Calculated properties

formula & symmetry & system & method & remark & result \\
\hline
BaMg2AgZn & I4mm & - & LDA & - & D(E) averaged from about 0.2 eV below to about 0.2 eV above E$_{F}$ 0.700 states/eV per atom \\
luzonite-type In$_{0.25}$Ga$_{0.75}$P & - & - & HSE06 & - & computed electronic band gap 2.05 eV \\
Ca$_{3}$PdZn$_{3}$ & C2/m, #12 & - & r2SCAN & - & ε$_{1}$ at 633 nm -10; imaginary part of the dielectric function at 633 nm 9.2 \\
MoIrSi & Pnma, #62 & neutral V$_{\mathrm{Si}}$, 24-site supercell, all Δμ = 0 relative to the elemental phases & r2SCAN & - & E$_{form}$ 3.08 eV \\
LaMgPd & P-62m & - & r2SCAN & - & principal EFG component V$_{zz}$ at the La site 1.97 ×10²¹ V/m²; La-site field-gradient asymmetry parameter 0.60; magnitude of the La quadrupole coupling constant 9.81 MHz; max. NQR freq. (La) 2.02 MHz; principal EFG component V$_{zz}$ at the Mg site 0.53 ×10²¹ V/m²; Mg-site field-gradient asymmetry parameter 0.27 \\
RaSr$_{2}$OsO$_{6}$(O$_{2}$) & P2/m, #10 & - & r2SCAN shifted to the HSE06 gap & - & computed absorption threshold measured from the band-gap energy 0.13 eV; lowest photon energy with direct absorption coefficient α$_{dir}$ ≥ 10 μm⁻¹ 1.62 eV; α$_{direct}$ at λ = 589 nm 7.8 per μm; limiting efficiency of a 0.5-micrometre-thick solar cell based on the direct absorption spectrum 28.6 % \\
Ba7Mg2Au2 & Cmmm & - & r2SCAN & - & volume per atom 47.0 Å^3/atom \\
MgFeO$_{2}$ & P4/mmm, #123 & - & PBEsol & - & lowest optical-branch frequency at the BZ center (negative for an imaginary mode) 204.4 cm⁻¹ \\
SrGaAlS4 & P4/nbm & Mg on Al's site, in the growth that favours it most & r2SCAN with HSE06 band edges & further charges may be stable & formation energy for E$_{F}$ in the middle of the band gap 0.76 eV \\
zirconium pentatelluride & Cm, #8 & CB electrons & r2SCAN + SOC & The undoped crystal's own electrons and holes change the coefficient by 10 μV/K or more up to 10¹⁸ per cm³ at 300 K, up to 10¹⁹ at 600 K and up to 10²⁰ at 900 K, and the second set's often at heavier doping and lower temperature too. Those values, of which some even have their sign reversed, hang on the gap, and on giving electrons and holes the same relaxation time. r2SCAN usually makes a gap too narrow. HSE06 gives these bands a gap of 0.29 eV & S (300 K, doping 1e+18 cm⁻³) -378 μV/K; S (300 K, doping 1e+19 cm⁻³) -241 μV/K; S (300 K, doping 1e+20 cm⁻³) -113 μV/K; S (300 K, doping 1e+21 cm⁻³) -46 μV/K \\
Sc$_{15}$IrMo$_{8}$O$_{48}$ & Fmm2, #42 & - & r2SCAN & - & shear modulus of elasticity 89 GPa; Young's modulus E 232 GPa \\
CuSiO3 & Pmma & -0.5% biaxial strain in the (001) plane & r2SCAN+D3(BJ) & not the ground state; without LO-TO splitting & highest optical phonon frequency at Γ 1093 cm⁻¹ \\
Ag2In2GeSe6 & Cc & - & r2SCAN+rVV10 shifted to the HSE06 gap & - & computed absorption threshold measured from the band-gap energy 0.29 eV; lowest photon energy with direct absorption coefficient α$_{dir}$ ≥ 10 μm⁻¹ 2.83 eV; α$_{direct}$ at λ = 589 nm 3.2 per μm; limiting efficiency of a 0.5-micrometre-thick solar cell based on the direct absorption spectrum 23.7 % \\
Mg$_{6}$PdBi$_{2}$ & P$\bar{6}$2m, #189 & - & r2SCAN & - & 400–700 nm absorption cross section per volume of a sphere in water in the small-particle limit 15 μm²/μm³; 700–1350 nm absorption cross section per volume of a sphere in water in the small-particle limit 4.7 μm²/μm³ \\
maricite-type AgMgVO$_{4}$ & - & v$_{\mathrm{Mg}}$ & r2SCAN with HSE06 band edges & further charges may be stable & trap level E$_{t}$ − E$_{v}$ (1−/2−) 1.09 eV; trap depth E$_{c}$ − E$_{t}$ (1−/2−) 2.73 eV \\
Y4O(NO3)(OH)9 & P21 & - & r2SCAN shifted to the HSE06 gap & - & refractive index at 589 nm in a direction 30° from the a axis 1.66; n$_{b}$(589 nm) 1.73; refractive index at 41° from [001] at a wavelength of 589 nm 1.73 \\
KCaMnCl$_{6}$ & C2/c, #15 & - & r2SCAN+U+rVV10 & - & width of the fully spin-polarized energy window below the VBM 0.54 eV; energy separation between the spin-up and spin-down conduction band minima 2.67 eV \\
Cr$_{2}$CdC & R3m, #160 & - & HISS & doubtful: the cell isn't fully relaxed & magnetic moment per atom 1.67 μB/atom \\
Cu$_{2}$SiSeS$_{2}$ & Imm2, #44 & vanadium-on-Cu substitution & r2SCAN with HSE06 band edges & further charges may be stable & zero-phonon line (ZPL) for electron capture at q = +2 1.11 eV; lattice reorganization energy λ (e⁻ capture, initial q = +2) 0.17 eV; mean phonon energy E$_{ph}$ for capture of an electron by the +2 charge state 36 meV; HR factor S, lower limit (e⁻ capture, charge state +2) 4.7; classical ΔE$_{b}$ for nonradiative electron capture at charge +2 1.28 eV; emission maximum assuming radiative electron capture by a center of charge +2 0.94 eV \\
Kr & P63/mmc & at 2 GPa & rVV10 & - & lowest optical-branch frequency at the BZ center (negative for an imaginary mode) 42.96 cm⁻¹ \\
GaAlAsN & R3m, #160 & - & LDA & - & D(E) averaged from about 0.2 eV below to about 0.2 eV above E$_{F}$ 0.081 states/eV per atom \\
Sr$_{5}$CdP$_{2}$F & I4/mcm, #140 & - & r2SCAN & - & shear modulus of elasticity 26 GPa; Young's modulus E 63 GPa \\
Bi2OTe2 & C2/m & - & rVV10 & - & lowest optical-branch frequency at the BZ center (negative for an imaginary mode) 33.04 cm⁻¹ \\
Ca2Al3O5(OH)3 & Cmce & - & r2SCAN & - & one-dimensional rms displacement of Ca atoms at 298 K 0.091 Å; one-dimensional rms displacement of Al atoms at 298 K 0.072 Å; one-dimensional rms displacement of O atoms at 298 K 0.091 Å; one-dimensional rms displacement of H atoms at 298 K 0.171 Å \\
HoRhZn & Pnma, #62 & - & r2SCAN & - & volume per atom 18.3 Å^3/atom \\
Fm-3m NdTe(100) on Fm-3m ZrN(100) & - & - & r2SCAN+rVV10 & - & work of separation per unit area 1.26 J/m²; shortest interatomic distance across the interface 2.69 Å; V$_{CPD}$ 0.835 eV \\
Ti$_{3}$Ga & Pm$\bar{3}$n, #223 & - & SevenNet-0 (machine-learned potential) & - & E$_{form}$ -0.37 eV per atom \\
V$_{2}$Fe$_{3}$Ge$_{2}$ & R3m, #160 & (10$\bar{1}$1) facet, top layer V, then Fe, Ge, Fe, V and Fe, from the bulk band edges & r2SCAN & - & surface electron affinity χ 3.45 eV \\
Tl$_{2}$InTiBr$_{6}$ & P$\bar{1}$, #2 & - & HSE06 & - & computed electronic band gap 2.27 eV \\
PdAl$_{2}$ & Fm$\bar{3}$m, #225 & - & HSE03 & - & D(E) averaged from about 0.4 eV below to about 0.4 eV above E$_{F}$ 0.363 states/eV per atom \\
VW2 & I4/mmm & - & r2SCAN & - & width of the photon-energy range with hyperbolic dispersion 0.00 eV; interband ε$_{2}$ averaged over 800–2500 nm 34 \\
BaTm$_{2}$O$_{4}$ & Cmcm, #63 & - & r2SCAN & - & lattice thermal conductivity along the a axis at room temperature from the Boltzmann transport equation with r2SCAN 10.32 W m⁻¹ K⁻¹; phonon thermal conductivity along b at room temperature from r²SCAN Boltzmann transport calculations 6.44 W m⁻¹ K⁻¹; c-axis lattice thermal conductivity at room temperature from the Boltzmann transport equation with r2SCAN 6.18 W m⁻¹ K⁻¹; cutoff MFP giving half of the total lattice thermal conductivity at room temperature by the BTE with the r2SCAN meta-GGA 27.9 nm; isotopically pure average lattice thermal conductivity at room temperature (r2SCAN, BTE) 7.66 W m⁻¹ K⁻¹; four-phonon contribution to the total scattering rate of heat-carrying phonons at room temperature (BTE, r2SCAN) 6.5 % \\